Computed values

Formula	Space group	Theory	Conventional cell volume [Å³]	Number of formula units Z
Bi₃O₂S₃	I4/mmm	rVV10	690.4	4